C40 CrSi2 was studied in DFT-r2SCAN, where its one-dimensional rms displacement of Cr atoms at 298 K equals 0.048 Å and its one-dimensional rms displacement of Si atoms at 298 K equals 0.059 Å.
vacancy-ordered double perovskite Cs2I6Sn was studied in r2SCAN+rVV10, where its one-dimensional rms displacement of Cs atoms at 298 K equals 0.196 Å, its one-dimensional rms displacement of Sn atoms at 298 K equals 0.138 Å and its one-dimensional rms displacement of I atoms at 298 K equals 0.189 Å.
orthorhombic ordered Ga0.25Al0.75N in #31 was studied in DFT-r2SCAN, where its one-dimensional rms displacement of Ga atoms at 298 K equals 0.056 Å, its one-dimensional rms displacement of Al atoms at 298 K equals 0.056 Å and its one-dimensional rms displacement of N atoms at 298 K equals 0.059 Å.
trigonal Ag2BaCaP2 in #164 was studied in DFT-r2SCAN, where its one-dimensional rms displacement of Ba atoms at 298 K equals 0.098 Å, its one-dimensional rms displacement of Ca atoms at 298 K equals 0.106 Å, its one-dimensional rms displacement of Ag atoms at 298 K equals 0.109 Å and its one-dimensional rms displacement of P atoms at 298 K equals 0.102 Å.
Within r2SCAN+rVV10, hexagonal Ba3Bi2N2Sr3 in #194 is found to have a one-dimensional rms displacement of Ba atoms at 298 K of 0.112 Å, a one-dimensional rms displacement of Sr atoms at 298 K of 0.137 Å, a one-dimensional rms displacement of Bi atoms at 298 K of 0.109 Å and a one-dimensional rms displacement of N atoms at 298 K of 0.099 Å.
Within DFT-r2SCAN, zircon (O4SiZr) is found to have a one-dimensional rms displacement of Zr atoms at 298 K of 0.052 Å, a one-dimensional rms displacement of Si atoms at 298 K of 0.054 Å and a one-dimensional rms displacement of O atoms at 298 K of 0.073 Å.
SnV3O8 in P1 was studied in r2SCAN+U, where its one-dimensional rms displacement of Sn atoms at 298 K equals 0.056 Å, its one-dimensional rms displacement of V atoms at 298 K equals 0.058 Å and its one-dimensional rms displacement of O atoms at 298 K equals 0.070 Å.
BaCa2Te3 in P-3m1 was studied in r2SCAN+rVV10, where its one-dimensional rms displacement of Ba atoms at 298 K equals 0.107 Å, its one-dimensional rms displacement of Ca atoms at 298 K equals 0.111 Å and its one-dimensional rms displacement of Te atoms at 298 K equals 0.104 Å.
Cu3V2O8 in P21/c was studied in DFT-r2SCAN, where its one-dimensional rms displacement of Cu atoms at 298 K equals 0.087 Å, its one-dimensional rms displacement of V atoms at 298 K equals 0.073 Å and its one-dimensional rms displacement of O atoms at 298 K equals 0.095 Å.
Within DFT-r2SCAN, rhombohedral BiMgO3 in #146 is found to have a one-dimensional rms displacement of Bi atoms at 298 K of 0.073 Å, a one-dimensional rms displacement of Mg atoms at 298 K of 0.081 Å and a one-dimensional rms displacement of O atoms at 298 K of 0.087 Å.
Within r2SCAN+rVV10, orthorhombic BaCu2Se4Sn in #40 is found to have a one-dimensional rms displacement of Ba atoms at 298 K of 0.114 Å, a one-dimensional rms displacement of Cu atoms at 298 K of 0.135 Å, a one-dimensional rms displacement of Sn atoms at 298 K of 0.104 Å and a one-dimensional rms displacement of Se atoms at 298 K of 0.108 Å.
trigonal InO6TeY in #163 was studied in DFT-r2SCAN, where its one-dimensional rms displacement of Y atoms at 298 K equals 0.068 Å, its one-dimensional rms displacement of In atoms at 298 K equals 0.071 Å, its one-dimensional rms displacement of Te atoms at 298 K equals 0.056 Å and its one-dimensional rms displacement of O atoms at 298 K equals 0.080 Å.
orthorhombic B4MoTb in #55 was studied in DFT-r2SCAN, where its one-dimensional rms displacement of Tb atoms at 298 K equals 0.051 Å, its one-dimensional rms displacement of Mo atoms at 298 K equals 0.043 Å and its one-dimensional rms displacement of B atoms at 298 K equals 0.060 Å.
monoclinic O5Pb2S in #12 was studied in DFT-r2SCAN, where its one-dimensional rms displacement of Pb atoms at 298 K equals 0.127 Å, its one-dimensional rms displacement of S atoms at 298 K equals 0.121 Å and its one-dimensional rms displacement of O atoms at 298 K equals 0.161 Å.
SrNH in Pnma was studied in DFT-r2SCAN, where its one-dimensional rms displacement of Sr atoms at 298 K equals 0.097 Å, its one-dimensional rms displacement of N atoms at 298 K equals 0.113 Å and its one-dimensional rms displacement of H atoms at 298 K equals 0.183 Å.